{"compound": "B3 magnesium sulfide", "method": "Slack's formula on r²SCAN+rVV10's elastic constants", "κL (Slack, 300 K) [W/mK]": 5.5}